Hg2CdTe3 [Cc], interstitial Ag by r2SCAN+rVV10 => binding energy of a single interstitial Ag atom -1.29 eV, partial atomic volume of a single added Ag atom 18.2 Å^3, change in total magnetic moment of the cell on adding one Ag atom 0.00 μ_B